Task: estimate the DFT (r2SCAN) result for rhombohedral perovskite cesium germanium tribromide.
Answer: volume 37 Å3/atom

Q: What does DFT (r2SCAN) give for As3 B1 In4 Sb2 (space group Cm)?
A: The volume is 27 Å3/atom.

Q: What does hybrid DFT (HSE06) give for Al2 Li3 (space group R-3m)?
A: The volume is 16 Å3/atom.

Task: estimate the DFT (r2SCAN) result for Co6 Fe1 V1 (space group P-6m2) (remark: doubtful).
Answer: volume 11 Å3/atom

Q: What does HSE12s give for Sc8Zr2ZnHg (space group I4/mmm) (+1% uniaxial strain along [110])?
A: The volume is 24 Å3/atom.

Q: What does r2SCAN+rVV10 give for Bi2 Ca1 Pb1 Rb2 (space group Ibam)?
A: The volume is 42 Å3/atom.

Task: estimate the DFT (PBEsol) result for IrGa4Al (space group I4/mcm) (-2.4% biaxial strain in the (001) plane).
Answer: volume 16 Å3/atom

Task: estimate the DFT (r2SCAN) result for In2 Mn1 Sc3 (space group P4/mmm) (remark: doubtful).
Answer: volume 21 Å3/atom